{"compound": "lithium thioindate", "space_group": "P-4m2", "method": "TM", "unit-cell volume (Z = 1) [Å³]": 88.61, "volume per atom [Å³]": 22.15}